First-principles data

Q: What does r2SCAN give for Al1 Mn2 Nb1 [Fm-3m]?
A: The shear modulus is 63.6 GPa, the Young's modulus is 158 GPa, the Poisson ratio is 0.24, the density is 6.34 g/cm³, the hydrostatic bulk modulus is 103 GPa and the universal anisotropy index is 0.96.

Q: What does r2SCAN give for Ag2 Cu1 Y8 [C2/m]?
A: The shear modulus is 22.2 GPa, the Young's modulus is 58.3 GPa, the Poisson ratio is 0.31, the density is 5.44 g/cm³, the hydrostatic bulk modulus is 51.6 GPa and the universal anisotropy index is 0.66.

Task: estimate the r²SCAN+rVV10 result for NaSCN·2H2O [C2/c].
Answer: shear modulus 7.5 GPa, Young's modulus 20.0 GPa, Poisson ratio 0.33, density 1.63 g/cm³, hydrostatic bulk modulus 18.5 GPa and universal anisotropy index 3.1

Task: estimate the r2SCAN result for Sr2CaO3 [Fddd].
Answer: shear modulus 64.6 GPa, Young's modulus 159 GPa, Poisson ratio 0.23, density 4.55 g/cm³, hydrostatic bulk modulus 99.4 GPa and universal anisotropy index 0.02